Computed values

When BaSr3I4Br4 [Pm] is calculated with DFT-PBEsol, the volume of the unit cell is 396.6 Å³ and the number of formula units Z is 1. When In3AlSb2Te6 [C2/m] is calculated with SevenNet-0 (machine-learned potential), the volume of the unit cell is 777.5 Å³ and the number of formula units Z is 2. We ran DFT-PBEsol on Ru4Ge3Si [R3] and found that its volume of the unit cell (hexagonal axes) is 331.2 Å³ and its number of formula units Z is 3. When Mg4VO5 [R-3m] is calculated with DFT-r2SCAN, the volume of the unit cell (hexagonal axes) is 281.7 Å³ and the number of formula units Z is 3. We ran rev-vdW-DF2 on HfTe3 [Cmcm] and found that its volume of the unit cell (Z = 4) is 465.8 Å³ and its volume per atom is 29.11 Å³. When HgZnSeTe [R3m] is calculated with DFT (LDA), the volume of the unit cell (hexagonal axes) is 331.7 Å³, the number of formula units Z is 3 and the volume per atom is 27.64 Å³. We ran r²SCANh on Mg2In2Te5 [P-3m1] and found that its volume of the unit cell is 297.5 Å³ and its number of formula units Z is 1. We ran MS2 on Bi12GeO20 [I23] and found that its volume of the unit cell is 1040 Å³ and its number of formula units Z is 2.